Simulation summary

- HfVO4 in P-4m2: vdW-DF-cx (remark: another spin order may be lower) net magnetic moment 1.00 μB per formula unit
- rhombohedral Sn3SbAs in R3m, no. 160: r2SCAN+rVV10 net magnetic moment 0.00 μB per formula unit
- rhombohedral Fe4SiGe3 in R3, no. 146: r²SCAN (remark: other calculations of this phase find no net moment) net magnetic moment 6.30 μB per formula unit
- ScBe5C3F in R3m: GGA-PBEsol net magnetic moment 0.00 μB per formula unit
- Ra2FeRuO6 in P63mc: r2SCAN+U net magnetic moment 2.0 μB per formula unit
- alpha-vanadia in Pmmn, no. 59: r²SCAN net magnetic moment 0.00 μB per formula unit
- monoclinic CsRb3Mg2I8 in Pm, no. 6: r2SCAN+rVV10 net magnetic moment 0.00 μB per formula unit
- orthorhombic Y2ScB2N3 in Cmmm, no. 65: r²SCAN net magnetic moment 0.00 μB per formula unit